DFT results

Task: estimate the MACE-MPA-0 (machine-learned potential) result for orthorhombic Ge2 Ti1 Zr3 [Fmm2, No. 42].
Answer: conventional cell volume 460.4 Å³, number of formula units Z 4 and volume per atom 19.19 Å³

Q: What does hybrid DFT (HSE06) give for SrY2Se4 [Pnma]?
A: The conventional cell volume is 778.7 Å³ and the number of atoms in the cell is 28.

Task: estimate the r2SCAN+rVV10 result for Mg8Hg7RhSe8S8 [R3m].
Answer: conventional cell volume (hexagonal axes) 2430 Å³ and number of atoms in the cell 96

Task: estimate the DFT (r2SCAN) result for triclinic Al1 Cr2 La2 N5 [P-1, No. 2].
Answer: conventional cell volume (Z = 8) 1062 Å³

Q: What does DFT-PBE give for NbSi2CGe2 [P3m1]?
A: The conventional cell volume is 95.44 Å³ and the number of atoms in the cell is 6.

Q: What does DFT (r2SCAN) give for TiTcRhGe [F-43m]?
A: The conventional cell volume (16 atoms) is 224.5 Å³ and the volume per atom is 14.03 Å³.

Task: estimate the MACE-MPA-0 (machine-learned potential) result for NaCuI2O6 [Pc].
Answer: conventional cell volume 382.2 Å³ and number of formula units Z 2

Q: What does EAM (force field) give for tetragonal Co3 Ni1 Pt4 [I4/mmm, No. 139]?
A: The conventional cell volume (Z = 2) is 205.0 Å³.

Q: What does PET-OMat-S (machine-learned potential) give for monoclinic Al3 Ga1 Ir2 Zr2 [Cm, No. 8]?
A: The conventional cell volume is 274.0 Å³, the number of formula units Z is 2 and the volume per atom is 17.12 Å³.

Task: estimate the r2SCAN+rVV10 result for monoclinic Ag1 F1 Hg2 O2 [C2/m, No. 12].
Answer: conventional cell volume 203.9 Å³ and number of formula units Z 2

Q: What does DFT (LDA) give for Au2SrSnO4 [P-3m1]?
A: The conventional cell volume is 130.9 Å³ and the number of formula units Z is 1.

Q: What does hybrid DFT (HSE06) give for triclinic Cd4 Mg2 S1 Se5 [P1, No. 1]?
A: The conventional cell volume is 329.5 Å³, the number of atoms in the cell is 12 and the volume per atom is 27.46 Å³.

Q: What does DFT-PBEsol give for cubic LaTiO3?
A: The conventional cell volume is 59.63 Å³ and the number of atoms in the cell is 5.

Task: estimate the DFT (r2SCAN) result for orthorhombic F6 Mg2 Zn1 [Pnnm, No. 58].
Answer: conventional cell volume 207.2 Å³ and number of atoms in the cell 18

Task: estimate the DFT (r2SCAN) result for hexagonal ordered InSe0.75S0.25 [P63mc, No. 186].
Answer: conventional cell volume (16 atoms) 479.4 Å³ and volume per atom 29.96 Å³

Q: What does hybrid DFT (HSE06) give for NiAs-type PtSb [P63/mmc, No. 194]?
A: The conventional cell volume is 82.42 Å³ and the number of formula units Z is 2.

Task: estimate the r2SCAN+rVV10 result for cubic ordered GaSb0.25As0.75 [P-43m, No. 215].
Answer: conventional cell volume 191.5 Å³ and number of atoms in the cell 8

Task: estimate the r2SCAN+rVV10 result for orthorhombic ordered ZrSeBr0.5Cl0.5 [Pmm2, No. 25].
Answer: conventional cell volume (6 atoms) 149.2 Å³

Q: What does DFT-PBEsol give for hexagonal Co1 Ge1 [P63/mmc, No. 194]?
A: The conventional cell volume is 63.40 Å³ and the number of atoms in the cell is 4.

Q: What does r2SCAN+U give for orthorhombic K2 Mo1 O4 Rb1 [Fmm2, No. 42]?
A: The conventional cell volume (32 atoms) is 623.0 Å³ and the volume per atom is 19.47 Å³.

Q: What does DFT-PBE give for tetragonal Gd1 Li1 O1 S1 [P4/nmm, No. 129]?
A: The conventional cell volume is 129.8 Å³, the number of formula units Z is 2 and the volume per atom is 16.22 Å³.

Task: estimate the vdW-DF2 result for tetragonal Pd4 Rh1 Zn5 [P4/mmm, No. 123].
Answer: conventional cell volume 157.6 Å³, number of atoms in the cell 10 and volume per atom 15.76 Å³

Task: estimate the DFT (r2SCAN) result for orthorhombic Ga8 Pa3 Tc3 [Immm, No. 71].
Answer: conventional cell volume (28 atoms) 507.1 Å³ and volume per atom 18.11 Å³

Task: estimate the PBE+D3(BJ) result for 4H-PbI2.
Answer: conventional cell volume (6 atoms) 251.4 Å³ and volume per atom 41.90 Å³

Task: estimate the DFT-PBEsol result for trigonal Ni1 Pd2 Ru1 Si2 [P3m1, No. 156].
Answer: conventional cell volume (6 atoms) 77.77 Å³

Task: estimate the DFT (r2SCAN) result for monoclinic Ga1 Zn4 [C2/m, No. 12].
Answer: conventional cell volume 153.5 Å³ and number of atoms in the cell 10

Task: estimate the DFT (r2SCAN) result for orthorhombic Rh3 Sc1 Y2 [Cmmm, No. 65].
Answer: conventional cell volume (Z = 2) 225.8 Å³

Q: What does GAM give for NiAgGaAl [F-43m]?
A: The conventional cell volume is 232.4 Å³ and the number of formula units Z is 4.

Task: estimate the vdW-DF3-opt2 result for ilmenite-type MgSnO3.
Answer: conventional cell volume (hexagonal axes, Z = 6) 345.0 Å³

Q: What does DFT (r2SCAN) give for monoclinic Ba1 Ca4 Sr1 [P2/m, No. 10]?
A: The conventional cell volume (6 atoms) is 292.2 Å³ and the volume per atom is 48.70 Å³.

Task: estimate the SevenNet-0 (machine-learned potential) result for rhombohedral O8 Pb1 Se2 Tl2 [R-3m, No. 166].
Answer: conventional cell volume (hexagonal axes, Z = 3) 709.8 Å³

Q: What does DFT (LDA) give for trigonal Ga2 In1 Sb3 [P3m1, No. 156]?
A: The conventional cell volume (6 atoms) is 178.7 Å³.